DFT results

With optB88-vdW, we obtain for RhCuAl2 intermetallic (Fm-3m, No. 225) a cell volume of 219.9 Å³ and a number of formula units Z of 4.